{"formula": "C4H14CoN2O6P2", "sg": "C2/c", "xc": "r2SCAN+rVV10", "average Bader charge of N [e]": -1.17, "average Bader charge of H [e]": 0.11, "average Bader charge of Co [e]": 1.40, "average Bader charge of C [e]": 0.30, "average Bader charge of P [e]": 3.66, "average Bader charge of O [e]": -1.52}
{"formula": "RbKSc2Br8", "sg": "R-3, rhombohedral", "xc": "r2SCAN+rVV10", "average Bader charge of Rb [e]": 0.89, "average Bader charge of K [e]": 0.86, "average Bader charge of Sc [e]": 1.87, "average Bader charge of Br [e]": -0.69}